Calculated properties

| formula | space group | theory | result |
|---|---|---|---|
| LaLuO3 | P3m1 | SevenNet-l3i5 (machine-learned potential) | volume of the conventional unit cell 73.70 Å³; number of atoms in the cell 5 |
| NiCoMo4W4 | P1 | r2SCAN meta-GGA | volume of the conventional unit cell 150.0 Å³; number of formula units Z 1; volume per atom 15.00 Å³ |